DFT results

Task: estimate the DFT-PBEsol result for Pt₆TaMg (P4/mmm).
Answer: unit-cell volume (8 atoms) 121.3 Å³

Q: What does r2SCAN+rVV10 give for AuTlSe (Cmcm)?
A: The unit-cell volume is 336.8 Å³ and the number of atoms in the cell is 12.

Task: estimate the MACE-MPA-0 (machine-learned potential) result for Sr2ZrTiO6 (Pmm2).
Answer: unit-cell volume 138.0 Å³ and number of formula units Z 1

Q: What does DFT-r2SCAN give for Ca5Hg3 (I4/mcm)?
A: The unit-cell volume (Z = 4) is 981.4 Å³.

Q: What does SevenNet-l3i5 (machine-learned potential) give for TaPb₂FeO₆ (Fm-3m)?
A: The unit-cell volume is 526.4 Å³, the number of atoms in the cell is 40 and the volume per atom is 13.16 Å³.

Task: estimate the DFT-r2SCAN result for HfIrSn (P-62c).
Answer: unit-cell volume 340.2 Å³ and number of atoms in the cell 18

Q: What does rev-vdW-DF2 give for HfSnO₃ (R-3)?
A: The unit-cell volume (hexagonal axes, Z = 6) is 517.3 Å³.

Q: What does GFN1-xTB (tight binding) give for Ga₆InP₇ (R3m)?
A: The unit-cell volume (hexagonal axes) is 958.7 Å³ and the number of atoms in the cell is 42.

Q: What does SCAN give for silver (R-3m)?
A: The unit-cell volume (hexagonal axes) is 153.5 Å³ and the number of atoms in the cell is 9.

Task: estimate the DFT-r2SCAN result for NbSc (Pm-3m).
Answer: unit-cell volume (2 atoms) 42.38 Å³ and volume per atom 21.19 Å³

Task: estimate the DFT (LDA) result for AgAuHgSiS4 (I-4).
Answer: unit-cell volume (Z = 2) 336.9 Å³

Q: What does DFT-r2SCAN give for NiPd3Au2Al3 (I4mm)?
A: The unit-cell volume is 260.3 Å³, the number of atoms in the cell is 18 and the volume per atom is 14.46 Å³.